DFT results

Crystal, Space group, Theory, Calculated smallest direct gap [eV]
EuGeBr4, C2, HSE06, 2.51